r²SCAN+rVV10 predicts that AlInS$_3$ (#36) has a C$_{44}$ of 6.4 GPa, a C$_{55}$ of 31.2 GPa and a C$_{66}$ of 17.3 GPa.
r²SCAN+U predicts that FeGeB$_2$O$_6$ (#2) has a calculated hydrostatic deformation potential of the lowest direct gap (dE/d ln V) of -3.02 eV, a logarithmic volume derivative of the magnetic moment of 0.01 and a B of 170 GPa.
r2SCAN meta-GGA predicts that Al$_3$Cd$_2$Be$_{12}$Au$_{16}$Cu$_2$Ir$_{10}$ (#12) has a mean atomic volume of 13.7 Å³/atom.
HSE06 hybrid DFT predicts that NbAgNi4 (F-43m) has a Poisson's ratio (Voigt–Reuss–Hill average) of 0.325, a longitudinal acoustic velocity (polycrystalline average) of 5.736 km/s, an aggregate shear-wave velocity V$_S$ of 2.923 km/s and a θ$_D$^el of 421.5 K.
r²SCAN+rVV10 shifted to the HSE06 gap gives C$_{13}$H$_{11}$ClN$_2$O$_7$ (#2) a photon energy at which the direct absorption coefficient reaches 1 μm⁻¹ of 3.79 eV, a calculated absorption edge offset above E$_g$ of 0.06 eV, a photon energy at which the direct absorption coefficient reaches 10 μm⁻¹ of 4.09 eV, a direct-transition absorption coefficient α(589 nm) of 0.00 per μm and a maximum theoretical PV efficiency for a 0.5-micrometer-thick absorber (direct absorption only) of 0.3 %.
r²SCAN with HSE06 band edges gives a vacant Ho site in fergusonite holmium tantalate (#15) (remark: 4f levels left out) a (-2/-3) charge transition level above the VBM of 1.37 eV and a (-2/-3) charge transition level below the CBM of 4.35 eV.
r²SCAN+rVV10 gives InTeO$_3$F (#14) a C$_{44}$ of 38.2 GPa, a C$_{55}$ of 13.9 GPa, a C$_{66}$ of 10.5 GPa, a C$_{15}$ of 8.6 GPa, a C$_{25}$ of 18.7 GPa and a C$_{35}$ of 15.1 GPa.
r²SCAN+rVV10 gives Y$_2$Rb$_2$Te$_3$Se (#156) a ΔE(VB1–VB2) of 0.00 eV.